Computed values

1. Fe8Co (space group I4/mmm): r2SCAN meta-GGA net magnetization 2.56 μ_B/atom
2. Tl4NpO5 (space group I4/m): r²SCAN+U net magnetization 0.00 μ_B/atom